La3YBi5 (space group P6_3/mcm, hexagonal) was studied in r²SCAN+rVV10, where its 11 component of the elastic stiffness tensor in Voigt notation equals 102 GPa, its 12 component of the elastic stiffness tensor in Voigt notation equals 44.7 GPa, its 13 component of the elastic stiffness tensor in Voigt notation equals 30.9 GPa, its 33 component of the elastic stiffness tensor in Voigt notation equals 101 GPa and its 44 component of the elastic stiffness tensor in Voigt notation equals 26.7 GPa.

melt-quenched amorphous Hf0.52Si0.32La0.16O1.396N0.349 was studied in r²SCAN+rVV10 (remark: a learned potential made the glass), where its ρ equals 6.85 g/cm3.

a (111)-oriented TiFeRhAl surface (space group F-43m, cubic) (top layer Fe, then Al, from the bulk band edges) was studied in HSE06, where its surface electron affinity (EA) equals 2.9 eV.

Hf on Si's site next to a vacancy of Si in alpha-quartz SiO2 (space group P3221) was studied in PBE0 (remark: Hf_Si–v_Si(-4) can rearrange into a lower defect; Hf_Si–v_Si(-4) has rearranged away from the named sites; Hf_Si–v_Si(-4) may not be converged; Hf_Si–v_Si can rearrange into a lower defect; v_Si(-4) may not be converged), where its binding energy of the complex for Hf_Si[0] + V_Si[4−] -> (Hf_Si-V_Si)[4−] (positive if bound) equals 1.62 eV.